Calculated properties

formula; symmetry; theory; remark; result
HfRh2Pt; P4/mmm; HSE12; -; "cell volume (4 atoms) 60.50 Å³; volume per atom 15.12 Å³"
MnSnTeO6; P321; r2SCAN; -; volume of the conventional unit cell (27 atoms) 323.2 Å³
rubidium silver technetium chloride (RbAg2TcCl8); P-1; r2SCAN+rVV10; -; cell volume (12 atoms) 299.4 Å³
Sr2PbGeO4; Pmm2; PBEsol; -; "volume of the unit cell 159.9 Å³; number of atoms in the cell 8"
half-Heusler MgCuSb; -; LDA; -; conventional cell volume (12 atoms) 225.0 Å³
HfTiPd4Al2 intermetallic; P-6m2; PET-OMat-S (machine-learned potential); -; "unit cell volume 132.8 Å³; number of formula units Z 1"
magnesium mercury telluride (MgHg2Te3); Cc; PBEsol; -; unit cell volume (24 atoms) 820.2 Å³
Li3AsSe4; I-42m; r2SCAN; -; "volume of the unit cell (Z = 2) 382.4 Å³; volume per atom 23.90 Å³"
Cu2MgSiSe4; I-42m; r2SCAN; -; unit-cell volume (Z = 2) 350.9 Å³
germanium(IV) oxide; Pa-3; PET-OMAD-S (machine-learned potential); -; "cell volume (12 atoms) 104.5 Å³; volume per atom 8.709 Å³"
delta′-niobium(III) nitride; P6_3/mmc; r2SCAN+rVV10; -; "unit-cell volume (4 atoms) 42.39 Å³; volume per atom 10.60 Å³"
zirconium palladium silicide (Zr4PdSi); P4/mcc; r2SCAN; -; "unit cell volume 238.1 Å³; number of atoms in the cell 12"
niobium(IV) sulfide; C2/m; rev-vdW-DF2; -; unit cell volume (Z = 2) 113.6 Å³
Al2Ga2PAs3; Pmm2; r2SCAN; -; unit cell volume (8 atoms) 177.6 Å³
GeSiO4; Cmmm; MACE-MPA-0 (machine-learned potential); -; "cell volume 106.4 Å³; number of formula units Z 2"
Sc6ZnCd4Si; Amm2; HSE06; -; "volume of the conventional unit cell 497.5 Å³; number of atoms in the cell 24"
TaNb2Mo3 intermetallic; Cmmm; r2SCAN; -; "unit cell volume 200.2 Å³; number of atoms in the cell 12"
cesium mercury iodide (Cs2Hg3I8); Cm; PBE0; it relaxed far from the starting structure; "volume of the unit cell 1335 Å³; number of formula units Z 2"
CaSc3Ru2 intermetallic; P4/mmm; r2SCAN; -; "cell volume V 127.4 Å³; number of formula units Z 1"
Be2SiO4; Pmn21; r2SCAN; -; "cell volume V 122.4 Å³; number of formula units Z 2"
sodium hexafluoroarsenate(V); Fm-3m; r2SCAN; -; "cell volume V 519.0 Å³; number of formula units Z 4"
tetragonal bismuth(III) oxychloride; -; r2SCAN+D4; -; "unit cell volume 112.2 Å³; number of atoms in the cell 6"
Ta3Co5 intermetallic; Cmmm; SG4; -; "unit cell volume (16 atoms) 204.3 Å³; volume per atom 12.77 Å³"
MgBeZn2Te4; Pm; HSE06; -; "conventional cell volume 226.2 Å³; number of formula units Z 1; volume per atom 28.28 Å³"
zirconium titanium carbide (ZrTiC2); R-3m; PET-OMAD-S (machine-learned potential); -; "unit-cell volume (hexagonal axes) 135.8 Å³; number of formula units Z 3"
In5Al intermetallic; Cmmm; PET-OMat-S (machine-learned potential); doubtful: it relaxed to a cell whose proportions differ from the given one's by over 8%; "unit cell volume (Z = 2) 314.7 Å³; volume per atom 26.23 Å³"
Ba2GaO3Cl; P4/nmm; r2SCAN+rVV10; -; cell volume V (Z = 2) 244.2 Å³
BaCu8Mg2V6O26; Pm; r2SCAN+U; -; unit cell volume (Z = 1) 527.6 Å³
Sr2CoO2ClI; I4mm; PET-OMat-S (machine-learned potential); -; "volume of the unit cell 302.9 Å³; number of formula units Z 2"
BaMgAu2Sn intermetallic; I-4m2; r2SCAN; -; volume of the conventional unit cell (Z = 2) 255.7 Å³
ScNb3O6; R32; r2SCAN; -; "unit cell volume (hexagonal axes) 360.3 Å³; number of atoms in the cell 30"
ordered SnSe0.5Te1.5; P3m1; rev-vdW-DF2; -; "conventional cell volume 183.5 Å³; number of atoms in the cell 6"